Computed values

When Sr3SiO5 (tristrontium silicate) (space group I4/mcm, no. 140) is calculated with r2SCAN meta-GGA, the magnetic moment is 0.00 μB/formula unit.
When GeAs2Te5 (space group Pnma, no. 62) is calculated with DFT (PBEsol), the magnetic moment is 0.00 μB/formula unit.